DFT results

When CuOScTe in P4/nmm, tetragonal is calculated with PET-OMat-S (machine-learned potential), the unit cell volume (8 atoms) is 137.6 Å³ and the volume per atom is 17.20 Å³.